{"compound": "CuC2N3", "space_group": "Cmcm, #63", "system": "N vacancy, on the 4c site with fractional coordinates (0, 0.28, 0.25)", "method": "r²SCAN+rVV10 with HSE06 band edges", "zero phonon line (hole capture at charge 0) [eV]": 1.78, "relaxation energy (hole capture at charge 0) [eV]": 0.33, "mean phonon energy (hole capture at charge 0) [meV]": 150, "classical barrier to nonradiative capture (hole capture at charge 0) [eV]": 1.57, "emission peak if radiative (hole capture at charge 0) [eV]": 1.45, "emission width at 300 K (hole capture at charge 0) [eV]": 0.53}
{"compound": "WYB4", "space_group": "Pbam, #55", "system": "B vacancy, Wyckoff position 4h (0.21, 0.81, 0.5)", "method": "r²SCAN with HSE06 band edges", "remark": "further charges may be stable", "zero phonon line (electron capture at charge +1) [eV]": 0.24, "relaxation energy (electron capture at charge +1) [eV]": 0.10, "mean phonon energy (electron capture at charge +1) [meV]": 53, "lower bound on the Huang Rhys factor (electron capture at charge +1)": 2.0, "classical barrier to nonradiative capture (electron capture at charge +1) [eV]": 0.05}
{"compound": "tetragonal NbYO4", "space_group": "I41/a, #88", "system": "Zr incorporated on the Y sublattice", "method": "r²SCAN with HSE06 band edges", "remark": "further charges may be stable", "zero phonon line (hole capture at charge 0) [eV]": 4.37, "relaxation energy (hole capture at charge 0) [eV]": 0.91, "mean phonon energy (hole capture at charge 0) [meV]": 76, "lower bound on the Huang Rhys factor (hole capture at charge 0)": 11.9, "classical barrier to nonradiative capture (hole capture at charge 0) [eV]": 3.29, "emission peak if radiative (hole capture at charge 0) [eV]": 3.46}
{"compound": "Al4BaS7", "space_group": "Pmn21, #31", "system": "native Ba interstitial", "method": "r²SCAN with HSE06 band edges", "remark": "further charges may be stable", "zero phonon line (hole capture at charge +1) [eV]": 3.22, "relaxation energy (hole capture at charge +1) [eV]": 0.30, "mean phonon energy (hole capture at charge +1) [meV]": 38, "lower bound on the Huang Rhys factor (hole capture at charge +1)": 7.9, "classical barrier to nonradiative capture (hole capture at charge +1) [eV]": 7.16, "emission peak if radiative (hole capture at charge +1) [eV]": 2.92}
{"compound": "wurtzite-derived ZnSiN2", "system": "Al incorporated on the Si sublattice", "method": "HSE06 hybrid DFT", "remark": "further charges may be stable", "zero phonon line (electron capture at charge 0) [eV]": 4.36, "relaxation energy (electron capture at charge 0) [eV]": 0.58, "mean phonon energy (electron capture at charge 0) [meV]": 74, "lower bound on the Huang Rhys factor (electron capture at charge 0)": 7.9, "classical barrier to nonradiative capture (electron capture at charge 0) [eV]": 6.14, "emission peak if radiative (electron capture at charge 0) [eV]": 3.78}
{"compound": "ordered CaHf0.5Zr0.5O3", "space_group": "P21/c, #14", "system": "vanadium incorporated on the Hf sublattice", "method": "r²SCAN with HSE06 band edges", "zero phonon line (electron capture at charge +1) [eV]": 3.10, "relaxation energy (electron capture at charge +1) [eV]": 0.91, "mean phonon energy (electron capture at charge +1) [meV]": 80, "lower bound on the Huang Rhys factor (electron capture at charge +1)": 11.3, "classical barrier to nonradiative capture (electron capture at charge +1) [eV]": 1.33, "emission peak if radiative (electron capture at charge +1) [eV]": 2.19}
{"compound": "β-Ga2O3", "space_group": "C2/m, #12", "system": "interstitial Pd atom", "method": "DD-RSH-CAM", "remark": "further charges may be stable", "zero phonon line (hole capture at charge +1) [eV]": 2.99, "relaxation energy (hole capture at charge +1) [eV]": 1.50, "mean phonon energy (hole capture at charge +1) [meV]": 56, "lower bound on the Huang Rhys factor (hole capture at charge +1)": 26.9, "classical barrier to nonradiative capture (hole capture at charge +1) [eV]": 0.37, "emission peak if radiative (hole capture at charge +1) [eV]": 1.48}
{"compound": "YAP (AlYO3)", "system": "Mn incorporated on the Y sublattice", "method": "r²SCAN with HSE06 band edges", "zero phonon line (electron capture at charge 0) [eV]": 5.03, "relaxation energy (electron capture at charge 0) [eV]": 1.85, "mean phonon energy (electron capture at charge 0) [meV]": 59, "lower bound on the Huang Rhys factor (electron capture at charge 0)": 31.1, "classical barrier to nonradiative capture (electron capture at charge 0) [eV]": 1.37, "emission peak if radiative (electron capture at charge 0) [eV]": 3.18}
{"compound": "ordered Mg0.4Cd0.6Se", "space_group": "I-4m2, #119", "system": "Mg vacancy", "method": "r²SCAN+rVV10 with HSE06 band edges", "zero phonon line (electron capture at charge -1) [eV]": 1.01, "relaxation energy (electron capture at charge -1) [eV]": 0.55, "mean phonon energy (electron capture at charge -1) [meV]": 20, "lower bound on the Huang Rhys factor (electron capture at charge -1)": 27.9, "classical barrier to nonradiative capture (electron capture at charge -1) [eV]": 0.10, "emission peak if radiative (electron capture at charge -1) [eV]": 0.46}
{"compound": "trigonal Y2O2S", "system": "N incorporated on the S sublattice", "method": "r²SCAN with HSE06 band edges", "zero phonon line (electron capture at charge 0) [eV]": 2.63, "relaxation energy (electron capture at charge 0) [eV]": 0.89, "mean phonon energy (electron capture at charge 0) [meV]": 36, "lower bound on the Huang Rhys factor (electron capture at charge 0)": 25.0, "classical barrier to nonradiative capture (electron capture at charge 0) [eV]": 0.85, "emission peak if radiative (electron capture at charge 0) [eV]": 1.74}
{"compound": "CaTe2O5", "space_group": "P21/c, #14", "system": "F incorporated on the O sublattice, site multiplicity 4, Wyckoff letter e, coordinates 0.48 0.61 0.09", "method": "r²SCAN with HSE06 band edges", "remark": "further charges may be stable", "zero phonon line (hole capture at charge -1) [eV]": 2.96, "relaxation energy (hole capture at charge -1) [eV]": 1.16, "mean phonon energy (hole capture at charge -1) [meV]": 47, "lower bound on the Huang Rhys factor (hole capture at charge -1)": 24.6, "classical barrier to nonradiative capture (hole capture at charge -1) [eV]": 0.70, "emission peak if radiative (hole capture at charge -1) [eV]": 1.80}
{"compound": "ordered CdSn0.5Si0.5P2", "space_group": "I-4, #82", "system": "Sb incorporated on the Sn sublattice", "method": "r²SCAN with HSE06 band edges", "zero phonon line (hole capture at charge 0) [eV]": 1.42, "relaxation energy (hole capture at charge 0) [eV]": 0.23, "mean phonon energy (hole capture at charge 0) [meV]": 35, "lower bound on the Huang Rhys factor (hole capture at charge 0)": 6.5, "classical barrier to nonradiative capture (hole capture at charge 0) [eV]": 1.54, "emission peak if radiative (hole capture at charge 0) [eV]": 1.19}